Calculated properties

| formula | space group | functional | valence band effective density of states Nv at 300 K [cm^-3] | valence-band separation Ev1 − Ev2 within the VBM spin channel [eV] | energy distance to the opposite-spin VBM [eV] |
|---|---|---|---|---|---|
| AgV2(PO4)(P2O7) | C2/c | r2SCAN+U | 1.5e+20 | 0.04 | 1.03 |
| C24H20Cl2CuN4O4 | No. 2 | r2SCAN+rVV10 | 6.7e+20 | 0.44 | 0.17 |
| spinel CuFeCr4S8 | - | r2SCAN | 2.7e+19 | 0.00 | 0.21 |
| C24H36N2NiO8 | P1 | r2SCAN+rVV10 | 5.6e+20 | 0.60 | 0.56 |